Task: estimate the DFT (r2SCAN) result for Na2PtH6 (Fm-3m).
Answer: linear pressure coefficient of Eg -72.0 meV/GPa, theoretical bandgap volume deformation potential αV 1.86 eV, theoretical derivative of the smallest direct gap with respect to ln V 0.43 eV and hydrostatic bulk modulus 25.9 GPa

Task: estimate the r2SCAN with HSE06 band edges result for the Mg_Y defect in zircon-type YAsO4 (remark: further charges may be stable).
Answer: no. of unpaired e⁻ (charge 0) 1 and no. of unpaired e⁻ (charge -1) 0.00

Q: What does r2SCAN+rVV10 give for non-crystalline Al2O3–GeO2–SiO2–SrO (20.5 mol% Al2O3, 37.3 mol% GeO2, 36.1 mol% SiO2, 6 mol% SrO) (remark: a learned potential made the glass)?
A: The specific heat capacity in the harmonic approximation at 100 K is 0.235 J/(g K), the specific heat capacity in the harmonic approximation at 150 K is 0.361 J/(g K), the specific heat capacity in the harmonic approximation at 200 K is 0.466 J/(g K), the specific heat capacity in the harmonic approximation at 250 K is 0.551 J/(g K), the specific heat capacity in the harmonic approximation at 300 K is 0.620 J/(g K) and the specific heat capacity in the harmonic approximation at 400 K is 0.720 J/(g K).

Task: estimate the DFT (r2SCAN) result for Y3InO (P63/mmc).
Answer: magnetic polarization J 0.15 T and degree of spin polarisation at the Fermi energy -29 %

Q: What does r2SCAN + spin-orbit coupling give for Sc6CoRh5 (Cmmm)?
A: The Co orbital moment for magnetization along the b axis is 0.040 μ_B and the mL(Co) with spins along the a direction is 0.040 μ_B.

Q: What does r2SCAN+U and HSE06 give for Ca2NiF6 (P42/mnm)?
A: The low-frequency dielectric constant is 6.

Q: What does r2SCAN+rVV10 give for LaYAsS (R3m)?
A: The per-atom electron population of the occupied As(4p) states is 3.8, the occupied As 4p band centre relative to EF is -2.86 eV, the per-atom electron population of the occupied S(3p) states is 4.6 and the occupied S 3p band centre relative to EF is -4.86 eV.

Task: estimate the r2SCAN+U shifted to the HSE06 gap result for NaZnCrO4 (I-4).
Answer: theoretical absorption edge offset above Eg 0.27 eV, direct-transition absorption onset at α = 10 × 10⁴ cm⁻¹ 3.99 eV, α at 589 nm (direct transitions only) 0.00 per μm and ideal solar cell efficiency for a 0.5 μm thick absorber with direct absorption only 6.4 %

Q: What does r2SCAN + spin-orbit coupling give for holes in K2CuVS4 (Fddd) (remark: The undoped crystal's own electrons and holes change the coefficient by 10 μV/K or more up to 10¹⁸ per cm³ at 900 K, and the second set's often at heavier doping and lower temperature too. Those values hang on the gap, and on giving electrons and holes the same relaxation time. r2SCAN usually makes a gap too narrow. HSE06 gives these bands a gap of 2.29 eV)?
A: The maximum PF/τ at 300 K is 15 ×10¹⁰ W/(m K² s), the maximum PF/τ at 600 K is 30 ×10¹⁰ W/(m K² s) and the maximum PF/τ at 900 K is 40 ×10¹⁰ W/(m K² s).

Q: What does DFT (PBEsol) give for Na2ScTiSe4 (P2/m)?
A: The volume per atom is 22 Å³ per atom.

Task: estimate the r2SCAN+rVV10 result for Mg2Ga2Se4S (P-3m1).
Answer: hole eff. mass (ab plane) 1.1 m_0

Task: estimate the HSE06+D3(BJ) result for C6H20Cl2N2O10 (C2/c) (at 3 GPa).
Answer: theoretical minimum direct band gap 8.013 eV